Calculated properties

MS1 gives a neutral P vacancy in CaSrPI in R3m (simulation box of 28 atoms) a calculated gap between filled and empty levels of 0.000 eV.
HSE predicts that SrSO in Imm2 has a calculated band gap of 2.76 eV.
r²SCAN predicts that the hafnium titanium nitride HfTi₄N₆ in Cmcm has a volume of 10.0 Å³/atom.
r2SCAN+rVV10 with HSE06 band edges gives a tetragonal Sr₃Ti₂O₇ (001)/cubic CdTe (110) stack a valence offset (film less substrate) of -0.841 eV and a conduction offset (film less substrate) of 1.32 eV.
r2SCAN+rVV10 shifted to the HSE06 gap predicts that the cesium rubidium zinc arsenide Cs₂Rb₂ZnAs₂ in R3̄m has a refractive index at 589 nm (across c) of 2.54 and a refractive index at 589 nm (along c) of 3.25.
r2SCAN+U+rVV10 gives the copper rhodium fluoride CuRh₂F₁₁ in Iba2 a calculated least direct gap of 0.15 eV.
HSE06 + spin-orbit coupling gives an InAs/Al₀.₆₈₇₅Ga₀.₃₁₂₅As₀.₁₈₇₅Sb₀.₈₁₂₅ heterostructure on InP(001) an electron barrier from the first layer into the second of 1.11 eV, a hole barrier from the first layer into the second of -0.283 eV, a calculated first layer's gap of 0.319 eV and a calculated second layer's gap of 1.14 eV.
GGA-PBEsol predicts that ordered Ba₀.₅Sr₀.₅Cu in P4/mmm has a lowest optical phonon at the zone centre (negative if imaginary) of 54.24 cm⁻¹, a resistivity from phonons at 300 K (in the basal plane) of 32.77 μΩ cm, a resistivity from phonons at 300 K (along c) of 35.41 μΩ cm, an electron-phonon coupling constant λ of 0.579 and an electrons' mean free path at 300 K of 4.253 nm.
LDA gives BaMgS2O8 in R-3 (remark: doubtful: it includes the strain energy of another functional's geometry) a formation energy of -2.49 eV/atom.
r2SCAN + spin-orbit coupling predicts that Sr₄As₂O in I4/mmm has a undoped carriers of each sign (900 K) of 7.4e+15 per cm³.
BLYP gives PbNa₂GeSe₄ in Cm (biaxially strained by +2.25% in the (010) plane, cell otherwise fixed) a calculated band gap of 1.47 eV.
r2SCAN+rVV10 gives SrN₂Br₂ in C2/m an electrons per atom (filled shells, N 2p) of 3.0, a band centre from the valence band top (filled shells, N 2p) of -4.26 eV, an electrons per atom (filled shells, Br 4p) of 5.7 and a band centre from the valence band top (filled shells, Br 4p) of -0.72 eV.